Computed values

According to GGA-PBE, BiLi₆AgO₆ [R-3m] has a conventional cell volume (hexagonal axes, 42 atoms) of 454.1 Å³ and a volume per atom of 10.81 Å³.
At the DFT-LDA level, stannous bromide (SnBr₂) [C2/m] shows a volume of the conventional unit cell (18 atoms) of 526.3 Å³.
According to MACE-MPA-0 (machine-learned potential), Zn₈Ta₃Hf [P3m1] has a unit cell volume (12 atoms) of 182.7 Å³.
According to r²SCAN, SnAgF₅ [C2/c] has a volume of the conventional unit cell (28 atoms) of 462.0 Å³.
At the SevenNet-l3i5 (machine-learned potential) level, dicopper oxide (Cu₂O) [Cmcm] shows a unit cell volume of 159.4 Å³, a number of formula units Z of 4 and a volume per atom of 13.29 Å³.
At the WC level, sellaite (magnesium difluoride) shows a conventional cell volume (6 atoms) of 66.86 Å³.
At the r²SCAN level, AuCa₃N [Pm-3m] shows a cell volume (5 atoms) of 110.9 Å³.
According to GGA-PBEsol, B1 yttrium monoantimonide has a volume of the conventional unit cell (Z = 4) of 228.1 Å³ and a volume per atom of 28.52 Å³.